We ran r²SCAN+rVV10 on mercury(I) perrhenate in R-3m and found that its density ρ is 6.71 g/cm^3, its ΔE vs. competing phases is 74 meV per atom and its atomization energy per atom is 4.71 eV/atom. Measurements on HgReO4 (phase not stated) find a density of 7.23 g/cm³.
When MgCd4S5 in I-4 is calculated with HSEsol, the calculated band gap is 2.48 eV.
We ran DFT-r2SCAN on barium bromide in Pbca and found that its density ρ is 4.21 g/cm^3, its ΔE vs. competing phases is 29 meV per atom and its atomization energy per atom is 4.08 eV/atom. Experimentally, BaBr2 (Pnma) has a density of 4.781 g/cm³ (297 K) and a cohesive energy of 275.8 kcal/mol, or 3.987 eV per atom.
When Ba2CaMoO6 in Fm-3m is calculated with DFT-r2SCAN, the density ρ is 5.70 g/cm^3 and the atomization energy per atom is 5.83 eV/atom.
We ran GFN1-xTB (tight binding) on zinc-blende BeSe in F-43m (-1.5% biaxial strain in the (001) plane) and found that its E_strain is 4.146 meV per atom and its average in-plane stress (σxx + σyy)/2 (tensile > 0) is -2.663 GPa.
We ran DFT-r2SCAN on rocksalt lanthanum monosulfide (at 1 GPa) and found that its total EPC strength λ is 0.410 and its electronic mean free path ℓ at room temperature is 6.819 nm.
When a CuPt-ordered Ga0.5Al0.5As(11-20) slab (12.0 Å thick film) is calculated with BLYP, the E_vac − E_VBM is 4.82 eV.
When NdMgRh4 in F-43m is calculated with DFT-r2SCAN (remark: 4f moments left out), the magnetic moment is 0.00 μ_B/atom.